FrSnSe3 in P-1 / r²SCAN+rVV10 / mean Bader effective charge Q<sub>B</sub> of Fr: 0.82 e / mean Bader effective charge Q<sub>B</sub> of Sn: 1.32 e / mean Bader effective charge Q<sub>B</sub> of Se: -0.71 e
Ni2Ga2Ge in P-3m1 / r2SCAN / mean Bader effective charge Q<sub>B</sub> of Ni: -0.36 e / mean Bader effective charge Q<sub>B</sub> of Ga: 0.34 e / mean Bader effective charge Q<sub>B</sub> of Ge: 0.04 e